At the r2SCAN with HSE06 band edges level, Mg on Tb's site in Rb2TbYO4 [P-3m1] (in the growth that favours it most) shows a formation energy for E_F in the middle of the band gap of 0.45 eV.
At the r2SCAN with HSE06 band edges level, F incorporated on the Se sublattice in AlCuSeS [I2_12_12_1] (in the growth that favours it most) shows a formation energy for E_F in the middle of the band gap of 2.10 eV.
At the r2SCAN+rVV10 with HSE06 band edges level, interstitial H in rhombohedral SbI3 [R-3] (in the growth that favours it most) shows a formation energy for E_F in the middle of the band gap of 1.79 eV.
According to r2SCAN with HSE06 band edges, a native S interstitial in CaB4S7 [Pmn2_1] (in the growth that favours it most) has a formation energy for E_F in the middle of the band gap of 2.93 eV.
At the r2SCAN+rVV10 with HSE06 band edges level, interstitial Mo in Cu2MoSe4 [P-42m] (in the growth that favours it most) shows a formation energy for E_F in the middle of the band gap of 3.90 eV.
At the r2SCAN+rVV10 with HSE06 band edges level, a Cr interstitial defect in 2H-tungsten diselenide [P6_3/mmc] (in the growth that favours it most) (remark: further charges may be stable) shows a formation energy for E_F in the middle of the band gap of 2.65 eV.
At the r2SCAN with HSE06 band edges level, La incorporated on the Sr sublattice in Cu2SrO2 [I4_1/amd] (in the growth that favours it most) shows a formation energy for E_F in the middle of the band gap of 1.24 eV.
At the r2SCAN with HSE06 band edges level, interstitial H in MgTeO4 [P2/c] (in equilibrium with the phases into which the crystal would decompose) (remark: further charges may be stable) shows a formation energy for E_F in the middle of the band gap of -0.16 eV.
At the r2SCAN+rVV10 with HSE06 band edges level, an Y-on-Mg antisite defect in MgY2Se4 [Fd-3m] (in the growth that favours it most) shows a formation energy for E_F in the middle of the band gap of -0.25 eV.
According to r2SCAN with HSE06 band edges, a H interstitial defect in baddeleyite-type tantalum oxynitride (in the growth that favours it most) has a formation energy for E_F in the middle of the band gap of 0.92 eV.
At the r2SCAN with HSE06 band edges level, a H interstitial defect in Bi2O6Se [Ccce] (in equilibrium with the phases into which the crystal would decompose) shows a formation energy for E_F in the middle of the band gap of 0.76 eV.
At the r2SCAN with HSE06 band edges level, Zr incorporated on the La sublattice in La2SrO4 [Fd-3m] (in the growth that favours it most) (remark: further charges may be stable) shows a formation energy for E_F in the middle of the band gap of -1.26 eV.
At the r2SCAN with HSE06 band edges level, C incorporated on the As sublattice in Zn2SrAs2 [P-3m1] (in the growth that favours it most) shows a formation energy for E_F in the middle of the band gap of 2.41 eV.
At the r2SCAN with HSE06 band edges level, a H interstitial defect in Dy2OS2 [P2_1/c] (in the growth that favours it most) shows a formation energy for E_F in the middle of the band gap of 1.79 eV.
At the r2SCAN with HSE06 band edges level, S incorporated on the O sublattice in coesite (silicon dioxide) (site 8f at 0.21 0.46 0.98, in the growth that favours it most) (remark: further charges may be stable) shows a formation energy for E_F in the middle of the band gap of 1.22 eV.
At the r2SCAN+rVV10 with HSE06 band edges level, the Ba vacancy in Al2CaBa2P4 [C2/m] (in the growth that favours it most) (remark: further charges may be stable) shows a formation energy for E_F in the middle of the band gap of 1.74 eV.
At the r2SCAN with HSE06 band edges level, N incorporated on the S sublattice in CuAu-type copper indium sulfide (in the growth that favours it most) shows a formation energy for E_F in the middle of the band gap of 2.60 eV.
At the r2SCAN+rVV10 with HSE06 band edges level, the Te vacancy in stannite CdCu2GeTe4 (in the growth that favours it most) (remark: further charges may be stable) shows a formation energy for E_F in the middle of the band gap of 1.82 eV.
At the r2SCAN with HSE06 band edges level, N incorporated on the Se sublattice in ZnMg2Se2S [Cmc2_1] (in the growth that favours it most) (remark: further charges may be stable) shows a formation energy for E_F in the middle of the band gap of 1.81 eV.
At the r2SCAN+rVV10 with HSE06 band edges level, the La vacancy in Bi4Cu3La3 [I-43d] (in the growth that favours it most) shows a formation energy for E_F in the middle of the band gap of 2.20 eV.
At the r2SCAN with HSE06 band edges level, N incorporated on the O sublattice in Ta3Ba2CsO10 [P4/mmm] (site 2e at 0 0.5 0.5, in the growth that favours it most) (remark: further charges may be stable) shows a formation energy for E_F in the middle of the band gap of 2.02 eV.
At the r2SCAN+rVV10 with HSE06 band edges level, Br incorporated on the Se sublattice in alpha-tin(II) selenide [Pnma] (in the growth that favours it most) (remark: further charges may be stable) shows a formation energy for E_F in the middle of the band gap of 0.24 eV.
At the r2SCAN+rVV10 with HSE06 band edges level, the Cd vacancy in Cd2MgSe2S [Cmc2_1] (in the growth that favours it most) shows a formation energy for E_F in the middle of the band gap of 1.90 eV.
At the r2SCAN with HSE06 band edges level, Cl incorporated on the O sublattice in Sr3GeO5 [P4/ncc] (site 4c at 0.25 0.25 0.29, in the growth that favours it most) (remark: further charges may be stable) shows a formation energy for E_F in the middle of the band gap of -0.18 eV.
At the r2SCAN with HSE06 band edges level, Zr incorporated on the La sublattice in ZnLa2BaO5 [I4/mcm] (in the growth that favours it most) (remark: further charges may be stable) shows a formation energy for E_F in the middle of the band gap of 1.54 eV.
At the r2SCAN+rVV10 with HSE06 band edges level, the Sb vacancy in Ga4GeSb2Te [I-42m] (in the growth that favours it most) (remark: further charges may be stable) shows a formation energy for E_F in the middle of the band gap of 2.38 eV.
According to r2SCAN with HSE06 band edges, Li on Mg's site in MgAl2S4 [Pnma] (in the growth that favours it most) has a formation energy for E_F in the middle of the band gap of 0.18 eV.
According to r2SCAN with HSE06 band edges, F incorporated on the O sublattice in GaScCu2O4 [P-3m1] (site 2d at 1/3 2/3 0.09, in the growth that favours it most) has a formation energy for E_F in the middle of the band gap of 1.74 eV.
According to r2SCAN with HSE06 band edges, Si on N's site in CdCN2 [R-3m] (in equilibrium with the phases into which the crystal would decompose) has a formation energy for E_F in the middle of the band gap of 6.83 eV.
According to r2SCAN+rVV10 with HSE06 band edges, Li incorporated on the Hg sublattice in ordered Hg0.75Cd0.25S [I-42m] (site 4d at 0 0.5 0.25, in the growth that favours it most) has a formation energy for E_F in the middle of the band gap of 0.42 eV.
According to r2SCAN+rVV10 with HSE06 band edges, a Sb-on-In antisite defect in InSb2S4Cl [C2/m] (in the growth that favours it most) (remark: further charges may be stable) has a formation energy for E_F in the middle of the band gap of 0.03 eV.
At the r2SCAN+rVV10 with HSE06 band edges level, interstitial Te in Na14Mg2Te9 [P-3] (in the growth that favours it most) (remark: further charges may be stable) shows a formation energy for E_F in the middle of the band gap of 0.87 eV.